Computed values

Compound & Space group & Theory & Magnetic moment [μ_B/atom] \\
\hline
Ge2TaSe4 & P-6m2 & r2SCAN+rVV10 & 0.00 \\